Simulation summary

Calculations on MgHg2Te3 (Cc, monoclinic) with r²SCAN yield a bulk modulus of 39 GPa.

With r²SCAN, we obtain for TiCo5Al4 (P4/mmm, tetragonal) a bulk modulus of 178 GPa.

Calculations on Cd6ZnSe7 (R3m, rhombohedral) with Stillinger-Weber (force field) yield a bulk modulus of 55 GPa.

Calculations on Ca3TeSe2 (P-3m1, trigonal) with r²SCAN+rVV10 yield a bulk modulus of 49 GPa.

Calculations on Ba2Cu2CoO2S2 (I4/mmm) with r²SCAN yield a bulk modulus of 85 GPa.

With r²SCAN, we obtain for LaPd4Ga (Cmmm) a bulk modulus of 133 GPa.

Calculations on Sr2Ca2Mg2AsP3 (Cm) with PBEsol yield a bulk modulus of 47 GPa.

With r²SCAN, we obtain for TiNbCu4 (Immm, orthorhombic) a bulk modulus of 166 GPa.

With r²SCAN+U, we obtain for WO2 (P42/mnm, tetragonal) a bulk modulus of 260 GPa.

Calculations on Sc3Cu2Ag3 (P-62m, hexagonal) with r²SCAN yield a bulk modulus of 92 GPa.

Calculations on YZn6Ga6 (Immm) with r²SCAN yield a bulk modulus of 77 GPa.

Calculations on Sr2Pd3InGe4 (P-4m2, tetragonal) with r²SCAN yield a bulk modulus of 84 GPa.

Calculations on CaBi3 (Pm-3m) with r²SCAN+rVV10 yield a bulk modulus of 51 GPa.

With PBEsol, we obtain for Li2CdSnTe2Se2 (Fmm2, orthorhombic) a bulk modulus of 30 GPa.

Calculations on MnPtCu (Pmm2, orthorhombic) with r²SCAN yield a bulk modulus of 172 GPa.

With MACE-MPA-0 (machine-learned potential), we obtain for La2BiAs (P4/mmm, tetragonal) a bulk modulus of 52 GPa.

With r²SCAN, we obtain for Co3MnTe4 (P-43m) a bulk modulus of 27 GPa.

With r²SCAN, we obtain for ScCoNiSi2 (I-4m2, tetragonal) a bulk modulus of 155 GPa.

With PET-OMAD-S (machine-learned potential), we obtain for Sn8Ge3Pb5 (Pm) a bulk modulus of 38 GPa.

With PET-OMAD-S (machine-learned potential), we obtain for NaAlGeSe4 (I-4, tetragonal) (keeping the AgAlGeSe4 lattice) a bulk modulus of 37 GPa.

With r²SCAN, we obtain for In4GaP5 (I-4, tetragonal) a bulk modulus of 72 GPa.

Calculations on C4H12CoN2O6S2 (P21/c, monoclinic) with r²SCAN+rVV10 yield a bulk modulus of 23 GPa.

With r²SCAN+rVV10, we obtain for K2CeBr2Cl4 (C2/m, monoclinic) a bulk modulus of 14 GPa.

Calculations on La2Co5Si4 (Fmmm) with r²SCAN yield a bulk modulus of 126 GPa.

With r²SCAN, we obtain for Ni6CuAl (P4/mmm, tetragonal) a bulk modulus of 203 GPa.

With r²SCAN, we obtain for Ru3B (Cmcm) a bulk modulus of 324 GPa.

Calculations on Ca5Rh2Zn5 (C2/m, monoclinic) with r²SCAN yield a bulk modulus of 43 GPa.

Calculations on TlPbBi2NiNb3O13 (P1, triclinic) with r²SCAN yield a bulk modulus of 95 GPa.

Calculations on HfPt8 (I4/mmm, tetragonal) with r²SCAN yield a bulk modulus of 259 GPa.

With r²SCAN+rVV10, we obtain for HgBS (P-3m1, trigonal) a bulk modulus of 49 GPa.

With r²SCAN, we obtain for MgW2N4 (R-3m, rhombohedral) a bulk modulus of 310 GPa.

With r²SCAN+U, we obtain for Sr2AlVO5 (Ima2) a bulk modulus of 135 GPa.